Computed values

With r2SCAN+rVV10, we obtain for F3HgTl (Pnma, No. 62) a unit cell volume of 331.6 Å³, a number of atoms in the cell of 20 and a volume per atom of 16.58 Å³.